First-principles data

r²SCAN and r²SCAN+rVV10 gives orthorhombic As1 B1 Ba1 S4 (Pnma) a total (electronic + ionic) dielectric constant of 10.8.

r²SCAN and r²SCAN+rVV10 predicts that tetragonal Ba2 Bi2 Ca2 S1 (I4/mmm) has a total (electronic + ionic) dielectric constant of 23.8.

r²SCAN+U and HSE06 gives trigonal F9 Fe1 Ga2 (P-3m1) a total (electronic + ionic) dielectric constant of 6.5.

r²SCAN+U and HSE06 predicts that trigonal As1 Ba1 Cr1 O6 (P312) has a total (electronic + ionic) dielectric constant of 14.1.

r2SCAN predicts that K2PtSe2 (Cmc21) has a total (electronic + ionic) dielectric constant of 8.7.

PBEsol predicts that triclinic Br2 Cl2 Cs1 Fr1 (P-1) has a total (electronic + ionic) dielectric constant of 8.7.

r²SCAN and HSE06 predicts that Ba2Cu3O5 (Cmmm) has a total (electronic + ionic) dielectric constant of 12.1.

r2SCAN gives Cu2CdGeS4 (I-42m) a total (electronic + ionic) dielectric constant of 10.8.